{"compound": "ordered Cs₀.₅Rb₀.₅Cl", "space_group": "P4/mmm", "method": "HSE06", "theoretical VBM–CBM gap [eV]": 6.59}
{"compound": "Cd₂SiS₄", "space_group": "I-42m", "method": "HSE06", "theoretical VBM–CBM gap [eV]": 3.20}
{"compound": "CaInGaAs₂", "space_group": "P-3m1", "method": "PBE", "theoretical VBM–CBM gap [eV]": 0.00}
{"compound": "Pb₆MoO₆(BO₃)₂", "space_group": "Cmcm", "method": "HSE06", "theoretical VBM–CBM gap [eV]": 3.00}
{"compound": "Be₃ZnPo₄", "space_group": "I-42m", "method": "HSE06", "theoretical VBM–CBM gap [eV]": 1.85}
{"compound": "wurtzite boron phosphide", "space_group": "P6₃mc", "system": "-1% biaxial strain in the (0001) plane", "method": "PBEsol", "theoretical VBM–CBM gap [eV]": 0.68, "expt.": "unstrained BP (sphalerite): band gap = 2.1 eV (298 K, approximate)"}
{"compound": "Mg₄Ag₃Au", "space_group": "Im-3m", "method": "PBE", "theoretical VBM–CBM gap [eV]": 0.00}
{"compound": "Ca(HSO4)2·H2O", "space_group": "C2", "method": "evGW0", "theoretical VBM–CBM gap [eV]": 10.19}
{"compound": "CsInPo₂", "space_group": "I4/mcm", "method": "HSE06", "theoretical VBM–CBM gap [eV]": 1.47}
{"compound": "CaGa2S4", "space_group": "Cccm", "method": "r2SCAN", "theoretical VBM–CBM gap [eV]": 3.06, "expt.": "CaGa2S4 (orthorhombic, Fddd): band gap = 4.2 eV"}
{"compound": "Cu₂PdWTe₄", "space_group": "P-42m", "method": "HSE06", "theoretical VBM–CBM gap [eV]": 0.95}
{"compound": "Ca2PI", "space_group": "R-3m", "system": "-1.6% biaxial strain in the (11-20) plane", "method": "HSE06@PBE", "theoretical VBM–CBM gap [eV]": 2.31}
{"compound": "CdUO4", "space_group": "Cmmm", "method": "HSE06", "theoretical VBM–CBM gap [eV]": 3.87}
{"compound": "BeSiN₂ (beryllium silicon nitride)", "space_group": "Pmc2₁", "method": "r2SCANh", "theoretical VBM–CBM gap [eV]": 6.45}
{"compound": "SiC (silicon carbide)", "space_group": "P3m1", "method": "LDA", "theoretical VBM–CBM gap [eV]": 0.53, "expt.": "SiC (6H, P63mc): band gap = 3.0 eV (300 K, indirect)"}
{"compound": "Ag₃AuS₂", "space_group": "I4₁32", "method": "HSE06", "theoretical VBM–CBM gap [eV]": 1.15}